Simulation summary

- triclinic H₃BO₃: r2SCAN+rVV10 distance to the next valence band 0.00 eV
- RbAcF4 [P4/mmm]: r²SCAN distance to the next valence band 0.10 eV
- NbRb₅O₄F₂ [Amm2]: r²SCAN distance to the next valence band 0.01 eV
- BaY2Si2O7F2 [P-1]: r²SCAN distance to the next valence band 0.19 eV
- CdCsAsBr₆ [P312]: r2SCAN+rVV10 distance to the next valence band 0.25 eV
- HfAc₂Tl₂S₆ [C2/m]: r2SCAN+rVV10 distance to the next valence band 0.78 eV
- LiCsB₂Cl₈ [R3̄]: r2SCAN+rVV10 distance to the next valence band 0.00 eV
- BiErK₂Te₄ [P2/m]: r2SCAN+rVV10 distance to the next valence band 0.00 eV
- TiInSbO₆ [P3̄1c]: r²SCAN distance to the next valence band 0.00 eV
- C₁₈S₂F₁₀ [P1̄]: r2SCAN+rVV10 distance to the next valence band 0.01 eV
- MgTlRbF₄ [I4mm]: r²SCAN distance to the next valence band 1.58 eV
- pyrite-type MgSe2 [Pa-3]: r²SCAN distance to the next valence band 0.00 eV
- Ca2MgN2 [P21/c]: r²SCAN distance to the next valence band 0.05 eV
- Cs₂IF₇ [C2/c]: r²SCAN distance to the next valence band 0.00 eV
- AuAgK₂O₄ [Amm2]: r²SCAN distance to the next valence band 0.01 eV
- KRb₅F₆ [C2/m]: r²SCAN distance to the next valence band 0.00 eV